Computed values

formula  space group  functional  result
Ge3Si  P3m1  PBE  unit cell volume (4 atoms) 92.25 Å³; volume per atom 23.06 Å³
rhombohedral In2MgSiO6  R-3  r²SCAN  unit cell volume (hexagonal axes) 306.2 Å³; number of formula units Z 3; volume per atom 10.21 Å³